DFT results

When Li2NiHfO4 (P4122) is calculated with r2SCAN+U, the net moment per formula unit is 0.00 μB.
When Sr2Ag3Sn (Pmc21) is calculated with r2SCAN, the net moment per formula unit is 0.00 μB.